Within HSE06+SOC, conduction-band electrons in orthorhombic AgCl₂Cs is found to have a Seebeck coefficient at 300 K (doping 1e+18 per cm³) of -374 μV/K, a Seebeck coefficient at 300 K (doping 1e+19 per cm³) of -187 μV/K and a Seebeck coefficient at 300 K (doping 1e+20 per cm³) of -55 μV/K.
Conduction-band electrons in triclinic BaP₈ (P-1, no. 2) was studied in r2SCAN+SOC (remark: The undoped crystal's own electrons and holes change the coefficient by 10 μV/K or more up to 10¹⁸ per cm³ at 900 K, and the second set's often at heavier doping and lower temperature too. Those values hang on the gap, and on giving electrons and holes the same relaxation time. r2SCAN usually makes a gap too narrow. HSE06 gives these bands a gap of 1.44 eV), where its Seebeck coefficient at 300 K (doping 1e+18 per cm³) equals -522 μV/K, its Seebeck coefficient at 300 K (doping 1e+19 per cm³) equals -327 μV/K and its Seebeck coefficient at 300 K (doping 1e+20 per cm³) equals -155 μV/K.
Within r2SCAN+SOC, conduction-band electrons in double perovskite La₂MgO₆Pt is found to have a Seebeck coefficient at 300 K (doping 1e+18 per cm³) of -667 μV/K, a Seebeck coefficient at 300 K (doping 1e+19 per cm³) of -469 μV/K, a Seebeck coefficient at 300 K (doping 1e+20 per cm³) of -275 μV/K and a Seebeck coefficient at 300 K (doping 1e+21 per cm³) of -107 μV/K.
Valence-band holes in orthorhombic C₆H₆CuN₅ (Pmmn, no. 59) was studied in r2SCAN+SOC, where its Seebeck coefficient at 300 K (doping 1e+18 per cm³) equals 735 μV/K, its Seebeck coefficient at 300 K (doping 1e+19 per cm³) equals 536 μV/K, its Seebeck coefficient at 300 K (doping 1e+20 per cm³) equals 338 μV/K and its Seebeck coefficient at 300 K (doping 1e+21 per cm³) equals 142 μV/K.
Within r2SCAN+SOC, conduction-band electrons in rhombohedral InS₂Y (R3m, no. 160) (remark: The undoped crystal's own electrons and holes change the coefficient by 10 μV/K or more up to 10¹⁸ per cm³ at 900 K, and the second set's often at heavier doping and lower temperature too. Those values hang on the gap, and on giving electrons and holes the same relaxation time. r2SCAN usually makes a gap too narrow. HSE06 gives these bands a gap of 1.46 eV) is found to have a Seebeck coefficient at 300 K (doping 1e+18 per cm³) of -552 μV/K, a Seebeck coefficient at 300 K (doping 1e+19 per cm³) of -355 μV/K, a Seebeck coefficient at 300 K (doping 1e+20 per cm³) of -178 μV/K and a Seebeck coefficient at 300 K (doping 1e+21 per cm³) of -88 μV/K.
Within r2SCAN+SOC, valence-band holes in monoclinic B₆Ba₃F₂O₁₁ (P2₁, no. 4) (remark: The holes are so heavy that they may hop rather than move in bands, which the calculation assumes) is found to have a Seebeck coefficient at 300 K (doping 1e+18 per cm³) of 742 μV/K, a Seebeck coefficient at 300 K (doping 1e+19 per cm³) of 543 μV/K, a Seebeck coefficient at 300 K (doping 1e+20 per cm³) of 344 μV/K and a Seebeck coefficient at 300 K (doping 1e+21 per cm³) of 140 μV/K.
Within HSE06+SOC, conduction-band electrons in orthorhombic H₄K₂Zn (Pnma, no. 62) is found to have a Seebeck coefficient at 300 K (doping 1e+18 per cm³) of -576 μV/K, a Seebeck coefficient at 300 K (doping 1e+19 per cm³) of -379 μV/K, a Seebeck coefficient at 300 K (doping 1e+20 per cm³) of -191 μV/K and a Seebeck coefficient at 300 K (doping 1e+21 per cm³) of -53 μV/K.
Conduction-band electrons in tetragonal Ba₂HfS₂Te₂ (I4/mmm, no. 139) was studied in HSE06+SOC, where its Seebeck coefficient at 300 K (doping 1e+18 per cm³) equals -444 μV/K, its Seebeck coefficient at 300 K (doping 1e+19 per cm³) equals -246 μV/K and its Seebeck coefficient at 300 K (doping 1e+20 per cm³) equals -66 μV/K.
Conduction-band electrons in tetragonal AlAuMg₂Se₄ (I-42m, no. 121) was studied in r2SCAN+SOC, where its Seebeck coefficient at 300 K (doping 1e+18 per cm³) equals -274 μV/K, its Seebeck coefficient at 300 K (doping 1e+19 per cm³) equals -107 μV/K and its Seebeck coefficient at 300 K (doping 1e+20 per cm³) equals -28 μV/K.
Valence-band holes in monoclinic Se₂Te (C2, no. 5) was studied in HSE06+SOC, where its Seebeck coefficient at 300 K (doping 1e+18 per cm³) equals 510 μV/K, its Seebeck coefficient at 300 K (doping 1e+19 per cm³) equals 317 μV/K, its Seebeck coefficient at 300 K (doping 1e+20 per cm³) equals 157 μV/K and its Seebeck coefficient at 300 K (doping 1e+21 per cm³) equals 47 μV/K.
Within r2SCAN+SOC, conduction-band electrons in rhombohedral BiGaO₃ (R3c, no. 161) is found to have a Seebeck coefficient at 300 K (doping 1e+18 per cm³) of -548 μV/K, a Seebeck coefficient at 300 K (doping 1e+19 per cm³) of -351 μV/K, a Seebeck coefficient at 300 K (doping 1e+20 per cm³) of -166 μV/K and a Seebeck coefficient at 300 K (doping 1e+21 per cm³) of -47 μV/K.
Within r2SCAN+SOC, holes in Na3AlP2 (Ibam) is found to have a Seebeck coefficient at 300 K (doping 1e+18 per cm³) of 682 μV/K, a Seebeck coefficient at 300 K (doping 1e+19 per cm³) of 484 μV/K, a Seebeck coefficient at 300 K (doping 1e+20 per cm³) of 288 μV/K and a Seebeck coefficient at 300 K (doping 1e+21 per cm³) of 108 μV/K.
Within HSE06+SOC, conduction-band electrons in orthorhombic Cs₂Pt₃Se₄ (Fmmm, no. 69) is found to have a Seebeck coefficient at 300 K (doping 1e+18 per cm³) of -615 μV/K, a Seebeck coefficient at 300 K (doping 1e+19 per cm³) of -418 μV/K, a Seebeck coefficient at 300 K (doping 1e+20 per cm³) of -235 μV/K and a Seebeck coefficient at 300 K (doping 1e+21 per cm³) of -83 μV/K.
Within r2SCAN+SOC, valence-band holes in rhombohedral CdGaSSb (R3m, no. 160) (remark: The undoped crystal's own electrons and holes change the coefficient by 10 μV/K or more up to 10¹⁸ per cm³ at 600 K and up to 10¹⁹ at 900 K, and the second set's often at heavier doping and lower temperature too. Those values hang on the gap, and on giving electrons and holes the same relaxation time. r2SCAN usually makes a gap too narrow. HSE06 gives these bands a gap of 0.68 eV) is found to have a Seebeck coefficient at 300 K (doping 1e+18 per cm³) of 324 μV/K, a Seebeck coefficient at 300 K (doping 1e+19 per cm³) of 152 μV/K and a Seebeck coefficient at 300 K (doping 1e+20 per cm³) of 58 μV/K.
Electrons in Cu2ZnTiS4 (I-42m) was studied in r2SCAN+SOC (remark: The undoped crystal's own electrons and holes change the coefficient by 10 μV/K or more up to 10¹⁸ per cm³ at 600 K and up to 10¹⁹ at 900 K, and the second set's often at heavier doping and lower temperature too. Those values hang on the gap, and on giving electrons and holes the same relaxation time. r2SCAN usually makes a gap too narrow. HSE06 gives these bands a gap of 1.64 eV), where its Seebeck coefficient at 300 K (doping 1e+18 per cm³) equals -532 μV/K, its Seebeck coefficient at 300 K (doping 1e+19 per cm³) equals -336 μV/K, its Seebeck coefficient at 300 K (doping 1e+20 per cm³) equals -158 μV/K and its Seebeck coefficient at 300 K (doping 1e+21 per cm³) equals -57 μV/K.
Within HSE06+SOC, valence-band holes in monoclinic C₅H₄Cl₂Cu₃N₃ (P2₁/m, no. 11) (remark: The holes are so heavy that they may hop rather than move in bands, which the calculation assumes) is found to have a Seebeck coefficient at 300 K (doping 1e+18 per cm³) of 758 μV/K, a Seebeck coefficient at 300 K (doping 1e+19 per cm³) of 560 μV/K, a Seebeck coefficient at 300 K (doping 1e+20 per cm³) of 362 μV/K and a Seebeck coefficient at 300 K (doping 1e+21 per cm³) of 164 μV/K.
Within HSE06+SOC, conduction-band electrons in monoclinic O₄ScTa (C2/c, no. 15) is found to have a Seebeck coefficient at 300 K (doping 1e+18 per cm³) of -610 μV/K, a Seebeck coefficient at 300 K (doping 1e+19 per cm³) of -413 μV/K, a Seebeck coefficient at 300 K (doping 1e+20 per cm³) of -223 μV/K and a Seebeck coefficient at 300 K (doping 1e+21 per cm³) of -91 μV/K.
Conduction-band electrons in orthorhombic Ba₄O₈RhSb (Cmmm, no. 65) was studied in r2SCAN+SOC (remark: The undoped crystal's own electrons and holes change the coefficient by 10 μV/K or more up to 10¹⁹ per cm³ at 600 K and up to 10¹⁹ at 900 K, and the second set's often at heavier doping and lower temperature too. Those values hang on the gap, and on giving electrons and holes the same relaxation time. r2SCAN usually makes a gap too narrow. HSE06 gives these bands a gap of 1.84 eV), where its Seebeck coefficient at 300 K (doping 1e+18 per cm³) equals -567 μV/K, its Seebeck coefficient at 300 K (doping 1e+19 per cm³) equals -369 μV/K, its Seebeck coefficient at 300 K (doping 1e+20 per cm³) equals -172 μV/K and its Seebeck coefficient at 300 K (doping 1e+21 per cm³) equals -27 μV/K.
Conduction-band electrons in orthorhombic Ba₂Bi₂Mg (Ibam, no. 72) was studied in HSE06+SOC, where its Seebeck coefficient at 300 K (doping 1e+18 per cm³) equals -419 μV/K, its Seebeck coefficient at 300 K (doping 1e+19 per cm³) equals -230 μV/K, its Seebeck coefficient at 300 K (doping 1e+20 per cm³) equals -106 μV/K and its Seebeck coefficient at 300 K (doping 1e+21 per cm³) equals -42 μV/K.
Valence-band holes in triclinic C₇H₇LaN₂O₈ (P-1, no. 2) was studied in r2SCAN+SOC (remark: The holes are so heavy that they may hop rather than move in bands, which the calculation assumes), where its Seebeck coefficient at 300 K (doping 1e+18 per cm³) equals 716 μV/K, its Seebeck coefficient at 300 K (doping 1e+19 per cm³) equals 517 μV/K, its Seebeck coefficient at 300 K (doping 1e+20 per cm³) equals 318 μV/K and its Seebeck coefficient at 300 K (doping 1e+21 per cm³) equals 112 μV/K.
Within r2SCAN+SOC, valence-band holes in orthorhombic AlBa₃P₃ (Cmce, no. 64) (remark: The undoped crystal's own electrons and holes change the coefficient by 10 μV/K or more up to 10¹⁸ per cm³ at 900 K, and the second set's often at heavier doping and lower temperature too. Those values hang on the gap, and on giving electrons and holes the same relaxation time. r2SCAN usually makes a gap too narrow. HSE06 gives these bands a gap of 1.31 eV) is found to have a Seebeck coefficient at 300 K (doping 1e+18 per cm³) of 582 μV/K, a Seebeck coefficient at 300 K (doping 1e+19 per cm³) of 385 μV/K, a Seebeck coefficient at 300 K (doping 1e+20 per cm³) of 196 μV/K and a Seebeck coefficient at 300 K (doping 1e+21 per cm³) of 62 μV/K.
Within r2SCAN+SOC, holes in Pb4Zr3TiO12 (I4mm) is found to have a Seebeck coefficient at 300 K (doping 1e+18 per cm³) of 507 μV/K, a Seebeck coefficient at 300 K (doping 1e+19 per cm³) of 310 μV/K, a Seebeck coefficient at 300 K (doping 1e+20 per cm³) of 132 μV/K and a Seebeck coefficient at 300 K (doping 1e+21 per cm³) of 33 μV/K.
Conduction-band electrons in tetragonal AgO was studied in r2SCAN+SOC (remark: The undoped crystal's own electrons and holes change the coefficient by 10 μV/K or more up to 10¹⁹ per cm³ at 300 K, up to 10²⁰ at 600 K and up to 10²¹ at 900 K, and the second set's often at heavier doping and lower temperature too. Those values hang on the gap, and on giving electrons and holes the same relaxation time. r2SCAN usually makes a gap too narrow. HSE06 gives these bands a gap of 0.89 eV), where its Seebeck coefficient at 300 K (doping 1e+18 per cm³) equals -243 μV/K, its Seebeck coefficient at 300 K (doping 1e+19 per cm³) equals -431 μV/K, its Seebeck coefficient at 300 K (doping 1e+20 per cm³) equals -264 μV/K and its Seebeck coefficient at 300 K (doping 1e+21 per cm³) equals -77 μV/K.
Conduction-band electrons in monoclinic Se₂TeZn₃ (Cc, no. 9) was studied in HSE06+SOC, where its Seebeck coefficient at 300 K (doping 1e+18 per cm³) equals -237 μV/K, its Seebeck coefficient at 300 K (doping 1e+19 per cm³) equals -83 μV/K and its Seebeck coefficient at 300 K (doping 1e+20 per cm³) equals -22 μV/K.